Computed values

| Crystal | Space group | Method | Field gradient Vzz (S) [×10²¹ V/m²] | Field gradient's asymmetry (S) | Quadrupole coupling size (S) [MHz] | Highest NQR line (S) [MHz] | Field gradient Vzz (I) [×10²¹ V/m²] | Field gradient's asymmetry (I) |
|---|---|---|---|---|---|---|---|---|
| C12H10F13IN2S | P-1, No. 2 | r2SCAN+rVV10 | -25.9 | 0.74 | 43.5 | 23.6 | 5.96 | 0.58 |